Zn3Co in I4/mmm, no. 139 was studied in RPA@PBEsol (remark: doubtful: it includes the strain energy of another functional's geometry), where its formation energy equals 0.0 eV per atom.

Pd5RhSc6 in Cmmm, no. 65 was studied in DFT-r2SCAN, where its optical reflectivity R at 450 nm equals 25 %, its optical reflectivity R at 550 nm equals 40 %, its optical reflectivity R at 633 nm equals 55 % and its optical reflectivity R at 650 nm equals 57 %.

Within DFT-HSE06, USc3Na3Se8 in R-3m, no. 166 is found to have a calculated direct band gap of 2.12 eV.

ZnIrCoNb in F-43m, no. 216 was studied in DFT-r2SCAN, where its ħω_p equals 2.69 eV, its root mean square (RMS) electron velocity on the Fermi surface equals 3.49 ×10⁵ m/s and its ρλ equals 25.0 ×10⁻¹⁶ Ω m².